* sodium cadmium germanide (Na6CdGe2) (space group C2/m), neutral Na-on-Cd antisite, 36-atom cell: r²SCAN largest atomic shift in the host crystal 0.243 angstrom
* cubic FeCo(110)/trigonal MgO2H2(0001) interface: r2SCAN+rVV10 with HSE06 band edges (remark: this method failed a lab check: a barrier's change between two metals on one substrate) ΦBn 5.20 eV, ΦBp 1.34 eV
* BiCo2TaScSb (space group I-4): r²SCAN E_form -0.41 eV per atom
* yttrium gold antimonide (Y3Au3Sb4) (space group I-43d), Y-on-Au antisite, in the growth that favours it most: r2SCAN with HSE06 band edges energy of formation for net charge +2 with the electron chemical potential at the VBM 3.93 eV, energy of formation for net charge +1 with the electron chemical potential at the VBM 4.36 eV, energy of formation for net charge 0 with the electron chemical potential at the VBM 5.26 eV, energy of formation for net charge -1 with the electron chemical potential at the VBM 6.42 eV, energy of formation for net charge -2 with the electron chemical potential at the VBM 7.67 eV
* FeSr2O3Cl (space group P4/nmm): r2SCAN+U separation of the two highest valence bands in the VBM spin channel 0.00 eV
* strontianite (SrCO3) (space group Pnma), electrons: r2SCAN + SOC max. power factor/τ (T = 300 K) 4.0 ×10¹⁰ W/(m K² s), max. power factor/τ (T = 600 K) 11 ×10¹⁰ W/(m K² s), max. power factor/τ (T = 900 K) 18 ×10¹⁰ W/(m K² s)
* beryllium telluride (BeTe) (space group P63mc), H interstitial: the study of a defect (r2SCAN, against HSE06's band edges) ΔEf of the defect at midgap under optimal growth conditions for its formation 1.70 eV
* C19H15FeNO3 (space group P-1): r2SCAN+rVV10 V/N 9.3 A^3/atom
* barium aluminum oxide (BaAl4O7) (space group Pnma), substitutional Si on the Al site, site 8d at 0.09 0.63 0.29: HSE (remark: further charges may be stable) trap level Et − Ev (+/-) 5.93 eV, trap depth Ec − Et (+/-) 0.10 eV
* Cd2MgSeTe2 (space group Imm2), substitutional In on the Cd site (next to 2 Se and 2 Te), 1 in 10: r²SCAN substitution energy 1.03 eV
* Ca-Pt-Sn compound CaPt2Sn (space group P63/mmc): r²SCAN absorption cross section per unit volume of a small sphere in water from 400 to 700 nm 26 μm²/μm³, absorption cross section per unit volume of a small sphere in water from 700 to 1350 nm 6.3 μm²/μm³
* Sr-Pt compound Sr4Pt (space group P2/m), on the lattice of Ba4Pt: GGA-PBEsol (remark: without LO-TO splitting) top zone-centre optical mode 119 1/cm
* Ca2PdAu, (110) film, about 10 Å thick, with Sc for the outermost Ca: MS-B86bl density of states within about 0.2 eV of the Fermi energy 0.770 states/eV per atom
* thallium cerium scandium sulfide (Tl3CeSc2S6) (space group C2/m): r2SCAN+rVV10 average Bader volume of Tl 28.7 Å3, average Bader volume of Ce 19.8 Å3, average Bader volume of Sc 10.4 Å3, average Bader volume of S 28.1 Å3
* Rb2CdSe2O6 (space group R-3m): r²SCAN convex hull distance ΔE_hull 0.0 meV/atom, cohesive energy Ec 3.65 eV per atom, calculated density 4.73 g/cm³
* vanadium sulfide (VS) (space group P63/mmc), at 600 K: r²SCAN frequency below which phonons contribute 50% of κL 87 1/cm, frequency below which phonons contribute 90% of κL 188 1/cm
* scandium indium sulfide (ScInS2) (space group R-3m), substitutional Pm on the In site, in the growth that favours it most: r2SCAN with HSE06 band edges (remark: further charges may be stable) energy of formation for net charge +2 with the electron chemical potential at the VBM 0.46 eV, energy of formation for net charge +1 with the electron chemical potential at the VBM 1.28 eV, energy of formation for net charge 0 with the electron chemical potential at the VBM 2.11 eV
* yttrium ruthenium zinc boride (Y2Ru5ZnB2) (space group P4/mbm): r²SCAN imaginary part of the interband dielectric function at 0.5 eV 78, imaginary part of the interband dielectric function at 0.75 eV 47, imaginary part of the interband dielectric function at 1 eV 49, imaginary part of the interband dielectric function at 1.25 eV 34, imaginary part of the interband dielectric function at 1.5 eV 24, imaginary part of the interband dielectric function at 2 eV 16
* La-Rh-Ir compound La8Rh3Ir2 (space group C2/m): r²SCAN V/N 31.6 A^3/atom
* nickel silicide (Ni3Si) (space group Pm-3m): HSEsol E_form -0.48 eV per atom [experiment: formation enthalpy -149 kJ/mol (298 K)]
* MgFeSi2O6 (space group C2/c), (110) surface, ending in O over Fe, from the bulk band edges: HSE surface electron affinity χ 2.57 eV
* CaBi2FeO6 (space group R3): r2SCAN+U C15 1.2 GPa
* V-Au compound VAu2 (space group Immm): r²SCAN (remark: not the ground state; doubtful: it relaxed to a cell whose proportions differ from the given one's by over 8%) Hill-averaged Poisson ratio 0.373, isotropic aggregate VP 3.598 km s⁻¹, aggregate shear-wave velocity VS 1.617 km s⁻¹, θD from elastic constants 212.4 K
* LaNi2Ir3 (space group P6/mmm): r²SCAN modulus of rigidity (G) 90.6 GPa, modulus of elasticity 238 GPa, Poisson ratio 0.31, calculated density 14.2 g/cm³, B 214 GPa, Ranganathan–Ostoja-Starzewski anisotropy index 0.11
* ordered CsCaSb0.25P0.25As0.5 (space group I4mm): r²SCAN calculated density 3.587 g/cm³, mean distance to the closest neighbouring atom 3.235 angstrom, a-axis length 7.398 angstrom, c-axis lattice parameter 16.82 angstrom, average nearest-neighbor distance around P (CN = 4) 2.886 angstrom, average nearest-neighbor distance around Sb (CN = 4) 3.160 angstrom
* ordered Hf0.5Ti0.5S2 (space group C2/m), free carriers (electrons): r2SCAN + SOC (remark: The undoped crystal's own electrons and holes change the coefficient by 10 μV/K or more up to 10¹⁹ per cm³ at 600 K and up to 10²⁰ at 900 K, and the second set's often at heavier doping and lower temperature too. Those values, of which some even have their sign reversed, hang on the gap, and on giving electrons and holes the same relaxation time. r2SCAN usually makes a gap too narrow. HSE06 gives these bands a gap of 1.09 eV) Seebeck coefficient (1e+18 cm⁻³ doping, 600 K) -219 μV K⁻¹, Seebeck coefficient (1e+19 cm⁻³ doping, 600 K) -482 μV K⁻¹, Seebeck coefficient (1e+20 cm⁻³ doping, 600 K) -305 μV K⁻¹, Seebeck coefficient (1e+21 cm⁻³ doping, 600 K) -139 μV K⁻¹
* C5H4N2O7U (space group P21/c): r2SCAN+rVV10 rigid-layer exfoliation energy 23.6 meV Å⁻², interlayer distance in the bulk crystal 4.09 angstrom, nearest atom-pair distance across the interlayer gap 1.73 angstrom
* La-Cu-Al compound LaCuAl4 (space group Cmcm): r²SCAN modulus of rigidity (G) 59.4 GPa, modulus of elasticity 144 GPa, Poisson ratio 0.21, calculated density 4.59 g/cm³, B 83.0 GPa, Ranganathan–Ostoja-Starzewski anisotropy index 0.15
* Y2GeO5 (space group C2/c): r²SCAN electron occupation of the 2p subshell per oxygen atom 5.0, band center ε_2p − E_VBM of occupied O states -1.73 eV
* BaK4Si3O9 (space group Ama2): r2SCAN shifted to the HSE06 gap long-wavelength limit of the optical refractive index n∞ 1.59, electronic dielectric constant 2.54, refractive index at 589 nm 1.61, Δn(λ → ∞) 0.006, optical birefringence at 589 nm 0.006, Abbe number 65
* Ti8CN7 (space group Fm-3m): r²SCAN V/N 9.6 A^3/atom
* TlNaPo (space group P4/nmm): r2SCAN+rVV10 E_form -0.56 eV per atom